ZnAl2Se4 (I-4), Zn vacancy; DFT-HSE06; transition level above valence band (-1/-2): 1.22 eV; transition level below conduction band (-1/-2): 2.08 eV
KAl2GeAs (P-3m1), temperature: 300; r2SCAN+rVV10; lattice thermal conductivity in its best direction at 300 K by the Boltzmann equation in r2SCAN: 7.82 W/(m K); mean lattice thermal conductivity with one isotope of each element at 300 K by the Boltzmann equation in r2SCAN: 6.11 W/(m K); share of the heat-carrying phonons' scattering that is by four-phonon collisions at 300 K by the Boltzmann equation in r2SCAN: 10.0 %; free path beyond which half of the heat is carried at 300 K by the Boltzmann equation in r2SCAN: 26.4 nm; lattice thermal conductivity along a at 300 K by the Boltzmann equation in r2SCAN: 7.82 W/(m K); lattice thermal conductivity along b at 300 K by the Boltzmann equation in r2SCAN: 7.82 W/(m K)